According to r2SCAN+rVV10, Ir2Tb2Li [Immm] has a cell volume V (Z = 2) of 195.4 Å³ and a volume per atom of 19.54 Å³.
At the hybrid DFT (HSE06) level, Cs2PbSe2O6 [R-3m] shows a cell volume V (hexagonal axes) of 696.0 Å³, a number of atoms in the cell of 33 and a volume per atom of 21.09 Å³.
According to DFT (r2SCAN), 2H-InAs has a cell volume V (Z = 2) of 113.9 Å³.
At the DFT (LDA) level, SnGe3S8 [C2] (remark: doubtful: it relaxed to a cell whose proportions differ from the given one's by over 8%) shows a cell volume V (24 atoms) of 544.2 Å³.